- AgPbMgF5 [P-1]: r²SCAN density 6.80 g/cm³, energy above competing phases 7 meV/atom, cohesive energy 4.16 eV/atom
- VPt<sub>3</sub> [P6<sub>3</sub>/mmc], spin-unpolarized: PBE density 17.66 g/cm³, cohesive energy 5.94 eV/atom, states at Fermi level 1.37 per eV per atom
- ordered Cs<sub>0.5</sub>Li<sub>0.5</sub>Cl [P4/nmm]: r²SCAN+rVV10 density 3.16 g/cm³, energy above competing phases 3 meV/atom, cohesive energy 3.49 eV/atom
- KNiF<sub>4</sub> [Pbam]: r²SCAN+rVV10 density 3.64 g/cm³, energy above competing phases 45 meV/atom, cohesive energy 3.99 eV/atom